Calculated properties

| formula | symmetry | case | theory | remark | result |
|---|---|---|---|---|---|
| hafnium diselenide (HfSe2) | P-3m1 | temperature: 300 | HSE06+D3 | - | lattice thermal conductivity in its best direction at 300 K by the Boltzmann equation in HSE06 12.34 W/(m K); mean lattice thermal conductivity with one isotope of each element at 300 K by the Boltzmann equation in HSE06 9.42 W/(m K); share of the heat-carrying phonons' scattering that is by four-phonon collisions at 300 K by the Boltzmann equation in HSE06 5.2 %; free path beyond which half of the heat is carried at 300 K by the Boltzmann equation in HSE06 65.6 nm; lattice thermal conductivity along a at 300 K by the Boltzmann equation in HSE06 12.34 W/(m K); lattice thermal conductivity along b at 300 K by the Boltzmann equation in HSE06 12.34 W/(m K) |
| CuCmO2 | P6_3/mmc | temperature: 300, grain: 50 | DFT-HSE06 | without scattering by spins | lattice thermal conductivity in its best direction at 300 K by the Boltzmann equation in HSE06 15.55 W/(m K); mean lattice thermal conductivity with one isotope of each element at 300 K by the Boltzmann equation in HSE06 13.78 W/(m K); lattice thermal conductivity along a at 300 K by the Boltzmann equation in HSE06 12.86 W/(m K); lattice thermal conductivity along b at 300 K by the Boltzmann equation in HSE06 12.86 W/(m K); lattice thermal conductivity along c at 300 K by the Boltzmann equation in HSE06 15.55 W/(m K) |
| BaGa2S6Si | P1 | - | DFT-HSE06 | - | lattice thermal conductivity in its best direction at 300 K by the Boltzmann equation in HSE06 0.90 W/(m K); rise in the lattice thermal conductivity in HSE06 at 300 K with one isotope of each element 2.33 % |
| ClInS | P2_1/c | temperature: 300 | HSE06+D3 | - | lattice thermal conductivity in its best direction at 300 K by the Boltzmann equation in HSE06 1.44 W/(m K); mean lattice thermal conductivity with one isotope of each element at 300 K by the Boltzmann equation in HSE06 0.97 W/(m K); share of the heat-carrying phonons' scattering that is by four-phonon collisions at 300 K by the Boltzmann equation in HSE06 34.0 %; free path beyond which half of the heat is carried at 300 K by the Boltzmann equation in HSE06 7.8 nm; lattice thermal conductivity along a at 300 K by the Boltzmann equation in HSE06 0.60 W/(m K); lattice thermal conductivity along b at 300 K by the Boltzmann equation in HSE06 1.44 W/(m K) |